First-principles data

[B3LYP] B2 TiFe: unit-cell volume (Z = 1) = 25.86 Å³, volume per atom = 12.93 Å³
[DFT-PBE] intermetallic Fe₃PtPd₂ (P4/mmm): unit-cell volume (Z = 1) = 83.35 Å³, volume per atom = 13.89 Å³
[r²SCAN+rVV10] rubidium cerium uranium selenide (Rb₃Ce₂USe₆) (C2/m): unit-cell volume = 785.3 Å³, number of atoms in the cell = 24
[r²SCAN+rVV10] FeTaO₄ (iron(III) tantalate) (I-4m2): unit-cell volume = 146.4 Å³, number of atoms in the cell = 12
[DFT (r2SCAN)] intermetallic Sc₂NiPd₅ (Pbam): unit-cell volume (16 atoms) = 243.0 Å³
[PET-MAD-S 1.6 (machine-learned potential)] indium gallium aluminum nitride (InGaAl₂N₄) (I-4): unit-cell volume = 188.7 Å³, number of formula units Z = 2, volume per atom = 11.80 Å³
[GFN1-xTB (tight binding)] ordered GaP₀.₂₅As₀.₇₅ (I-42m): unit-cell volume = 377.5 Å³, number of atoms in the cell = 16
[DFT (r2SCAN)] Dion–Jacobson CsBa₂Nb₃O₁₀: unit-cell volume = 249.6 Å³, number of formula units Z = 1
[DFT-PBEsol] intermetallic Au₆InSn₃ (Cmc2₁): unit-cell volume = 824.0 Å³, number of atoms in the cell = 40
[DFT (r2SCAN)] intermetallic Ir₂ZnAl (P4/mmm): unit-cell volume (Z = 1) = 53.76 Å³, volume per atom = 13.44 Å³
[DFT (r2SCAN)] Ta10Ge7 (P-31m): unit-cell volume = 280.3 Å³, number of atoms in the cell = 17, volume per atom = 16.49 Å³
[hybrid DFT (HSE06)] ordered LiAl₀.₅In₀.₅Se₂ (I-4): unit-cell volume (16 atoms) = 395.6 Å³
[DFT (LDA)] intermetallic WRh₂Al (P4/mmm): unit-cell volume = 54.18 Å³, number of atoms in the cell = 4
[r²SCAN+rVV10] potassium thallium chloride (KTl₃Cl₄) (Im-3m): unit-cell volume (Z = 2) = 432.2 Å³
[DFT (r2SCAN)] LiScTiRuO₆ (P2₁): unit-cell volume = 203.2 Å³, number of atoms in the cell = 20
[DFT-PBEsol] Cd₄S₃Se (Pm): unit-cell volume = 203.4 Å³, number of formula units Z = 1